Computed values

Crystal, Symmetry, Theory, Remark, Result
InCdPt, P4/nmm, GGA-PBEsol, -, cell volume V (6 atoms) 128.2 Å³
Fe3RuPtNi, P3m1, LDA, not the ground state, conventional cell volume 70.54 Å³; number of atoms in the cell 6; volume per atom 11.76 Å³